Calculated properties

Formula; Space group; Functional; Result
Ba6AuSn2; P21/c; DFT-r2SCAN; "number of 5p electrons per tin atom in filled states 4.3; occupied Sn 5p band centre relative to EF -1.08 eV"
BaY2CoO5; Pnma; r²SCAN+U; "number of 5p electrons per barium atom in filled states 5.9; centre of gravity of the occupied Ba 5p states with respect to the top of the valence band -11.68 eV; number of 4d electrons per yttrium atom in filled states 1.3; centre of gravity of the occupied Y 4d states with respect to the top of the valence band -3.14 eV; number of 3d electrons per cobalt atom in filled states 7.2; centre of gravity of the occupied Co 3d states with respect to the top of the valence band -2.96 eV"